First-principles data

Tl2CrHf2S6 (C2/m) / DFT (r2SCAN) / unsigned on-site spin magnetic moment (Cr, w/ SOC) 3.32 μ_B
In2Rh3O8 (C2/m) / DFT (r2SCAN) / B/G 3.58 / compressional wave velocity 5.75 km/s / transverse wave speed cT 2.60 km/s / mean acoustic wave velocity 2.93 km/s / characteristic Debye temperature Θ 382 K / minimal lattice thermal conductivity (k_min) 1.2 W m-1 K-1
Y4N2SeS2 (C2/m) / DFT (r2SCAN) / calculated VBM–CBM gap 1.7 eV
Co2Ge3O8 (C2/m) / r²SCAN+U shifted to the HSE06 gap / threshold energy for direct absorption of 1 per micrometer 4.53 eV / calculated excess of the optical onset over the energy gap 0.80 eV / threshold energy for direct absorption of 10 per micrometer 5.55 eV / direct absorption coefficient at 589 nm 0.00 per μm / ideal solar cell efficiency for a 0.5 μm thick absorber with direct absorption only 0.0 %
BaCa5Te6 (C2/m), vacancy on the Te sublattice, on the 8j site with fractional coordinates 0.24, 0.33, 0.74 / r²SCAN+rVV10 with HSE06 band edges (remark: further charges may be stable) / transition level ε(2+/+) measured from the VBM 1.19 eV / transition level ε(2+/+) measured down from the CBM 1.07 eV / transition level ε(+/0) measured from the VBM 2.02 eV / transition level ε(+/0) measured down from the CBM 0.24 eV
La2ScZr4S10 (Cm) / DFT (r2SCAN) / ρ 4.65 g/cc / atomization energy per atom 5.85 eV atom⁻¹ / density of states at the Fermi level 0.313 per eV per atom
Pd5Cu4Ag (P4/mmm) / DFT (r2SCAN) / heat of formation -0.1 eV atom⁻¹
Y4NbN5 (I4) / DFT (r2SCAN) / reflectivity for light of wavelength 450 nm 20 % / reflectivity for light of wavelength 550 nm 12 % / reflectivity for light of wavelength 633 nm 14 % / reflectivity for light of wavelength 650 nm 15 %
BaMgZnIn2 (I-4m2) / DFT (r2SCAN) / Ba 5d contribution to N(EF) in states per eV per Ba atom 0.50 / Zn 3d contribution to N(EF) in states per eV per Zn atom 0.008 / In 5s contribution to N(EF) in states per eV per In atom 0.040 / In 5p contribution to N(EF) in states per eV per In atom 0.59
Ba3SrCa3 (P6/mmm) / DFT (r2SCAN) / number of electrons in occupied 5p states per Ba atom 6.0 / barium 5p band centre (filled states only, Fermi level at zero) -14.74 eV
BaSrSi(110) slab (F-43m), 13.6-Å-thick slab / r²SCAN+SOC (remark: doubtful: it includes the strain energy of another functional's geometry) / surface energy γ 0.6 J m⁻²
Al4Si2C5 (R-3m) / r²SCAN+rVV10 / shear modulus μ 143 GPa / elastic modulus 342 GPa